We ran r2SCAN meta-GGA on Ba2CaThH2O4 (P21/c) and found that its calculated minimum direct band gap is 3.50 eV.